C7H5LaO7S in P-1 by r²SCAN+rVV10 => G 15.5 GPa, Young's modulus (Y) 41.6 GPa, Poisson ratio (ν) 0.34, crystal density 2.70 g/cc, bulk modulus (K) 34.5 GPa, universal anisotropy factor A_U 3.8
Ni2GeSi in P2_1/m by r²SCAN => high-energy cut-off of the phonon spectrum 50 meV
NbPt3 in P6_3/mmc, same cell size and shape as NbIr3 by WC => calculated VBM–CBM gap 0.00 eV
V3GaC in Cmcm by r²SCAN => EFG tensor eigenvalue V_zz for Ga 6.49 ×10²¹ V/m², (V_xx − V_yy)/V_zz at the Ga site 0.67, absolute value of the nuclear quadrupole coupling constant of gallium 26.8 MHz, highest NQR transition frequency for Ga 14.4 MHz, EFG tensor eigenvalue V_zz for C 0.17 ×10²¹ V/m², (V_xx − V_yy)/V_zz at the C site 0.83